Computed values

formula & symmetry & functional & remark & result \\
\hline
CInZr2 MAX phase & - & r²SCAN0 & - & unit-cell volume 145.6 Å³; number of atoms in the cell 8 \\
MnTa2Te6 & No. 12 & r²SCAN+rVV10 & - & unit-cell volume 481.0 Å³; number of formula units Z 2 \\
NbW3 & No. 40 & PBE & - & unit cell volume (Z = 4) 268.8 Å³ \\
metaarsenic acid (HAsO3) & No. 14 & r²SCAN+rVV10 & - & unit-cell volume 232.0 Å³; number of atoms in the cell 20 \\
cementite (iron carbide) & No. 62 & r²SCAN0 & - & cell volume 168.5 Å³; number of formula units Z 4; volume per atom 10.53 Å³ \\
CrF6K2Na & No. 225 & MACE-MPA-0 (machine-learned potential) & - & unit cell volume 611.6 Å³; number of formula units Z 4 \\
In8PdY2 & No. 123 & r2SCAN & - & volume of the unit cell (Z = 1) 261.6 Å³ \\
ZrTi2VSi4 & Pmmm & PBEsol & - & volume of the unit cell 116.7 Å³; number of formula units Z 1; volume per atom 14.58 Å³ \\
GePd2Si & No. 4 & PET-OMAD-S (machine-learned potential) & doubtful: it relaxed to a cell whose proportions differ from the given one's by over 8% & volume of the conventional unit cell 118.0 Å³; number of formula units Z 2 \\
Al4PSb3 & R3m & PBE+D3 & - & volume of the conventional unit cell (hexagonal axes) 657.8 Å³; number of atoms in the cell 24 \\
IrO4W & No. 109 & PBEsol & - & unit cell volume 264.2 Å³; number of formula units Z 4 \\
O29W10 & No. 10 & r²SCAN0 & - & volume of the conventional unit cell (78 atoms) 1055 Å³; volume per atom 13.52 Å³ \\